r²SCAN predicts that BaSmTcN4 in P21/m has a unit cell volume of 248.8 Å³ and a number of formula units Z of 2.
r2SCAN+rVV10 predicts that ScSb3Te6 in P21/m has a unit cell volume (20 atoms) of 648.6 Å³.
r²SCAN gives rhombohedral MgHfF6 in R-3, rhombohedral a unit cell volume (hexagonal axes, 24 atoms) of 358.3 Å³.
PBEsol gives cubic Zn6InO8 in Fm-3m, cubic a unit cell volume (60 atoms) of 838.5 Å³.
r²SCAN predicts that tetragonal Ce5O4N in I4/m, tetragonal has a unit cell volume of 318.6 Å³ and a number of formula units Z of 2.
HSE06 predicts that trigonal AgAlS2 in P3m1, trigonal has a unit cell volume of 73.55 Å³ and a number of atoms in the cell of 4.
PET-OMAD-S+D3(BJ) (machine-learned potential) predicts that Ga2AlP3 in P3m1 has a unit cell volume (Z = 1) of 118.1 Å³.
PBEsol predicts that Li5Cd2 in R-3m has a unit cell volume (hexagonal axes) of 371.5 Å³ and a number of atoms in the cell of 21.